Calculated properties

InAl₃Sb₄ (P-43m), conduction electrons / r2SCAN with spin–orbit coupling (remark: The undoped crystal's own electrons and holes change the coefficient by 10 μV/K or more up to 10¹⁸ per cm³ at 900 K, and the second set's often at heavier doping and lower temperature too. Those values hang on the gap, and on giving electrons and holes the same relaxation time. r2SCAN usually makes a gap too narrow. HSE06 gives these bands a gap of 1.27 eV) / Seebeck coefficient S at T = 900 K and doping concentration 1e+18 cm⁻³ -579 μV/K / Seebeck coefficient S at T = 900 K and doping concentration 1e+19 cm⁻³ -397 μV/K / Seebeck coefficient S at T = 900 K and doping concentration 1e+20 cm⁻³ -236 μV/K / Seebeck coefficient S at T = 900 K and doping concentration 1e+21 cm⁻³ -136 μV/K
CaSi2O5 (P-1), electrons / r2SCAN with spin–orbit coupling / Seebeck coefficient S at T = 900 K and doping concentration 1e+18 cm⁻³ -540 μV/K / Seebeck coefficient S at T = 900 K and doping concentration 1e+19 cm⁻³ -343 μV/K / Seebeck coefficient S at T = 900 K and doping concentration 1e+20 cm⁻³ -161 μV/K